According to r²SCAN, amorphous Ni63Ir28P9 (remark: a learned potential made the glass; some cells are partly ordered; not converged) has a Seebeck coefficient α (T = 300 K) of 3.1 μV K⁻¹.
At the r²SCAN level, amorphous W51Y20Zr17Al12 (remark: a learned potential made the glass; not converged) shows a Seebeck coefficient α (T = 300 K) of 2.2 μV K⁻¹.